Simulation summary

Crystal & Symmetry & Functional & Result \\
\hline
Zr3ZnN & Cmcm, orthorhombic & DFT-PBEsol & conventional cell volume 332.8 Å³; number of atoms in the cell 20 \\
V2MoO8 & C2/m, monoclinic & DFT (r2SCAN) & unit cell volume 274.5 Å³; number of atoms in the cell 22 \\
RbOH & Cmcm & PET-OMat-S+D3(BJ) (machine-learned potential) & unit cell volume (12 atoms) 204.1 Å³ \\
CuAu3H & P4/nmm, tetragonal & DFT (r2SCAN) & unit cell volume (10 atoms) 136.1 Å³ \\
In & R-3m & HISS+SOC & conventional cell volume (hexagonal axes, 9 atoms) 237.7 Å³ \\
Cs2MnTe2 & Ibam, orthorhombic & MACE-MPA-0 (machine-learned potential) & volume of the conventional unit cell 897.1 Å³; number of formula units Z 4 \\
HfNbCN & P4/mmm & PET-OMAD-S (machine-learned potential) & unit cell volume (4 atoms) 45.19 Å³ \\
SnO2 & P6322, hexagonal & DFT-PBEsol & volume of the conventional unit cell 285.7 Å³; number of atoms in the cell 12; volume per atom 23.81 Å³ \\
Pb2HgSn2S5 & R-3m, rhombohedral & DFT-PBEsol & unit cell volume (hexagonal axes, Z = 3) 712.1 Å³ \\
HfTiCu2Si4 & P4mm, tetragonal & PET-OMAD-S (machine-learned potential) & volume of the unit cell 112.6 Å³; number of atoms in the cell 8 \\
GeBi2Te4 & I-4m2, tetragonal & PET-OMat-S (machine-learned potential) & unit cell volume (14 atoms) 479.1 Å³ \\
ZrNiAl-type DyPdAl & - & DFT (r2SCAN) & cell volume 177.0 Å³; number of formula units Z 3; volume per atom 19.67 Å³ \\
Ag2LiAsSe4 & I-4, tetragonal & HISS+SOC & volume of the unit cell 402.5 Å³; number of formula units Z 2 \\
MoO3 & Cc, monoclinic & r2SCAN+rVV10 & unit cell volume 1777 Å³; number of atoms in the cell 112 \\
MgInP3O9 & P-6c2, hexagonal & DFT (r2SCAN) & volume of the conventional unit cell (28 atoms) 381.6 Å³ \\
CsRbTlAlO4 & I-4, tetragonal & DFT (r2SCAN) & conventional cell volume 296.2 Å³; number of formula units Z 2 \\
SnS2 & R-3m & vdW-DF-C09 & cell volume V (hexagonal axes, Z = 9) 606.3 Å³ \\
Pt2Al3 & P63/mmc, hexagonal & DFT (r2SCAN) & unit cell volume (Z = 2) 170.4 Å³; volume per atom 17.04 Å³ \\
PdIn & Pm-3m, cubic & DFT-PBEsol & unit cell volume 34.24 Å³; number of atoms in the cell 2 \\
BAlP2 & P-4m2, tetragonal & DFT-PBE & volume of the unit cell (4 atoms) 64.28 Å³; volume per atom 16.07 Å³ \\
GePdNi2Si2 & P4mm, tetragonal & rMS-RPBEl & unit cell volume 80.29 Å³; number of formula units Z 1; volume per atom 13.38 Å³ \\
CO2 & P42/mnm, tetragonal & PET-MAD-S 1.6+D3(BJ) (machine-learned potential) & volume of the unit cell 85.14 Å³; number of atoms in the cell 6 \\
ScHf4Tc3O & P4/mmm, tetragonal & DFT (r2SCAN) & volume of the conventional unit cell 150.1 Å³; number of formula units Z 1 \\
InAl2GaAs2Sb2 & Pm, monoclinic & DFT (LDA) & volume of the unit cell 211.2 Å³; number of formula units Z 1; volume per atom 26.40 Å³ \\